[PBEsol] cadmium telluride (CdTe): mean Gruneisen parameter ⟨γ⟩ (300 K) = 0.534, constant-pressure heat capacity (Cp) at 300 K = 48.80 J/(mol K), entropy at 298.15 K = 94.82 J/(mol K) [observed: Grüneisen parameter = -0.85 (zincblende, low-temperature limit, from thermal expansion), heat capacity = 50.4 J/(mol K) (300 K), standard entropy = 100 J/(mol K) (single crystal, 298 K)]